Computed values

We ran r²SCAN+SOC on mobile holes (h⁺) in ZrCuSiAs (P4/nmm, tetragonal) (remark: The undoped crystal's own electrons and holes change the coefficient by 10 μV/K or more up to 10²¹ per cm³ at 300 K, up to 10²¹ at 600 K and up to 10²¹ at 900 K, and the second set's often at heavier doping and lower temperature too. Those values, of which some even have their sign reversed, hang on the overlap, and on giving electrons and holes the same relaxation time. r2SCAN can close a real gap. HSE06 gives these bands no gap) and found that its thermopower at 600 K for a doping level of 1e+18 cm⁻³ is -14 uV/K, its thermopower at 600 K for a doping level of 1e+20 cm⁻³ is -15 uV/K and its thermopower at 600 K for a doping level of 1e+21 cm⁻³ is -18 uV/K.